Computed values

| Crystal | Space group | Theory | Magnetic moment [μB/atom] |
|---|---|---|---|
| Mn₄Pd₃Ni | P4/mmm | AM05 | 2.21 |
| V₅Fe₃ | P4/mmm | DFT-r2SCAN | 0.11 |